* Ge$_4$TeSe$_3$ in R3m, rhombohedral: HSE06 + spin-orbit coupling undoped carriers of each sign (300 K) 1.3e+17 per cm³, undoped carriers of each sign (600 K) 3e+18 per cm³, undoped carriers of each sign (900 K) 1.2e+19 per cm³
* Ru$_3$Hf$_2$Sb$_2$ in R3m, rhombohedral: r2SCAN + spin-orbit coupling (remark: The undoped crystal's own electrons and holes change the coefficient by 10 μV/K or more up to 10¹⁸ per cm³ at 600 K and up to 10¹⁹ at 900 K, and the second set's often at heavier doping and lower temperature too. Those values hang on the gap, and on giving electrons and holes the same relaxation time. HSE06 gives these bands a gap of 1.05 eV) undoped carriers of each sign (600 K) 5e+17 per cm³, undoped carriers of each sign (900 K) 8.6e+18 per cm³
* C$_{12}$H$_2$AgBr$_2$N$_4$ in P$\bar{1}$, triclinic: r2SCAN + spin-orbit coupling (remark: The undoped crystal's own electrons and holes change the coefficient by 10 μV/K or more up to 10¹⁸ per cm³ at 300 K, up to 10²⁰ at 600 K and up to 10²⁰ at 900 K, and the second set's often at heavier doping and lower temperature too. Those values hang on the gap, and on giving electrons and holes the same relaxation time. r2SCAN usually makes a gap too narrow. HSE06 gives these bands a gap of 0.55 eV) undoped carriers of each sign (300 K) 3.3e+17 per cm³, undoped carriers of each sign (600 K) 2.2e+19 per cm³, undoped carriers of each sign (900 K) 1e+20 per cm³
* PdNiSi in P$\bar{6}$2m, hexagonal: r2SCAN + spin-orbit coupling (remark: The undoped crystal's own electrons and holes change the coefficient by 10 μV/K or more up to 10²¹ per cm³ at 300 K, up to 10²¹ at 600 K and up to 10²¹ at 900 K, and the second set's often at heavier doping and lower temperature too. Those values hang on the overlap, and on giving electrons and holes the same relaxation time) undoped carriers of each sign (300 K) 2.2e+21 per cm³, undoped carriers of each sign (600 K) 2.2e+21 per cm³, undoped carriers of each sign (900 K) 2.3e+21 per cm³
* IrScGe in Pnma, orthorhombic: r2SCAN + spin-orbit coupling (remark: The undoped crystal's own electrons and holes change the coefficient by 10 μV/K or more up to 10²¹ per cm³ at 300 K, up to 10²¹ at 600 K and up to 10²¹ at 900 K, and the second set's often at heavier doping and lower temperature too. Those values, of which some even have their sign reversed, hang on the overlap, and on giving electrons and holes the same relaxation time. HSE06 gives these bands no gap) undoped carriers of each sign (300 K) 7.7e+20 per cm³, undoped carriers of each sign (600 K) 8.7e+20 per cm³, undoped carriers of each sign (900 K) 1e+21 per cm³
* Rh$_2$S$_3$ (rhodium sesquisulfide) in Pbcn, orthorhombic: r2SCAN + spin-orbit coupling (remark: The undoped crystal's own electrons and holes change the coefficient by 10 μV/K or more up to 10¹⁹ per cm³ at 600 K and up to 10²⁰ at 900 K, and the second set's often at heavier doping and lower temperature too. Those values hang on the gap, and on giving electrons and holes the same relaxation time. r2SCAN usually makes a gap too narrow) undoped carriers of each sign (300 K) 6.2e+15 per cm³, undoped carriers of each sign (600 K) 1.7e+18 per cm³, undoped carriers of each sign (900 K) 1.8e+19 per cm³
* P (phosphorus) in P$\bar{3}$m1, trigonal: r2SCAN + spin-orbit coupling (remark: The undoped crystal's own electrons and holes change the coefficient by 10 μV/K or more up to 10¹⁹ per cm³ at 600 K and up to 10²⁰ at 900 K, and the second set's often at heavier doping and lower temperature too. Those values, of which some even have their sign reversed, hang on the gap, and on giving electrons and holes the same relaxation time. r2SCAN usually makes a gap too narrow. HSE06 gives these bands a gap of 0.81 eV) undoped carriers of each sign (300 K) 5.2e+16 per cm³, undoped carriers of each sign (600 K) 4.2e+18 per cm³, undoped carriers of each sign (900 K) 2.4e+19 per cm³
* Ba$_2$SiP$_2$ in P2$_1$/c, monoclinic: r2SCAN + spin-orbit coupling (remark: The undoped crystal's own electrons and holes change the coefficient by 10 μV/K or more up to 10¹⁸ per cm³ at 600 K and up to 10¹⁹ at 900 K, and the second set's often at heavier doping and lower temperature too. Those values, of which some even have their sign reversed, hang on the gap, and on giving electrons and holes the same relaxation time. r2SCAN usually makes a gap too narrow. HSE06 gives these bands a gap of 0.80 eV) undoped carriers of each sign (300 K) 4.2e+14 per cm³, undoped carriers of each sign (600 K) 2.8e+17 per cm³, undoped carriers of each sign (900 K) 3.7e+18 per cm³
* stannite Cu2CdSiTe4 in I-42m: r2SCAN + spin-orbit coupling (remark: The undoped crystal's own electrons and holes change the coefficient by 10 μV/K or more up to 10¹⁸ per cm³ at 600 K and up to 10¹⁹ at 900 K, and the second set's often at heavier doping and lower temperature too. Those values hang on the gap, and on giving electrons and holes the same relaxation time. r2SCAN usually makes a gap too narrow. HSE06 gives these bands a gap of 1.10 eV) undoped carriers of each sign (300 K) 7.9e+13 per cm³, undoped carriers of each sign (600 K) 8.7e+16 per cm³, undoped carriers of each sign (900 K) 1.3e+18 per cm³